First-principles data

MnPd4In (space group P21/m) was studied in r2SCAN meta-GGA, where its unit cell volume (Z = 2) equals 188.4 Å³ and its volume per atom equals 15.70 Å³. Mg2PbSiP4 (space group #82) was studied in DFT (PBEsol), where its cell volume (16 atoms) equals 373.8 Å³. Within rigid-ion Morse (force field), tetragonal barium titanate (remark: doubtful) is found to have a volume of the conventional unit cell of 64.12 Å³ and a number of atoms in the cell of 5. silver vanadium germanide (AgVGe) (space group #129) was studied in DFT-LDA, where its cell volume V equals 91.40 Å³ and its number of formula units Z equals 2. NaSnH (space group P21/m) was studied in PET-MAD-S 1.6 (machine-learned potential), where its unit-cell volume (Z = 2) equals 129.0 Å³ and its volume per atom equals 21.51 Å³. Within DFT-LDA, niobium lead silicide (Nb6PbSi) (space group #200) is found to have a unit-cell volume (Z = 1) of 137.2 Å³. beta-oxygen (space group #166) was studied in PBEsol+D3, where its cell volume V (hexagonal axes) equals 89.52 Å³ and its number of atoms in the cell equals 6. Within DFT (PBEsol), ordered In0.5Al0.5Sb (space group #160) is found to have a volume of the unit cell (hexagonal axes, 24 atoms) of 763.4 Å³ and a volume per atom of 31.81 Å³. NbPt2Se2STe3 (space group #8) was studied in r2SCAN+rVV10, where its volume of the unit cell equals 444.8 Å³, its number of atoms in the cell equals 18 and its volume per atom equals 24.71 Å³. Within r2SCAN+rVV10, Al5Sb3Te3 (space group #25) is found to have a unit cell volume (Z = 1) of 336.5 Å³. β-mercury sulfide was studied in r2SCAN+rVV10, where its unit cell volume (8 atoms) equals 204.9 Å³. Within DFT (PBEsol), TiNbAl3Pt3 (space group Pmm2) is found to have a volume of the conventional unit cell (Z = 2) of 244.6 Å³ and a volume per atom of 15.29 Å³. Within r2SCAN+rVV10, Sb(BO3)(TeO3) (space group #143) is found to have a volume of the conventional unit cell of 111.4 Å³ and a number of atoms in the cell of 9. Within DFT-LDA, Pb4V2O4(Se2O5)(SeO3)4 (space group #43) is found to have a conventional cell volume of 3696 Å³ and a number of formula units Z of 8. ScAu2Ga7 (space group I4/mmm) was studied in r2SCAN meta-GGA, where its volume of the conventional unit cell equals 363.4 Å³ and its number of formula units Z equals 2. MgLa2CoCd (space group P4/mmm) was studied in r2SCAN meta-GGA, where its conventional cell volume (Z = 1) equals 136.6 Å³.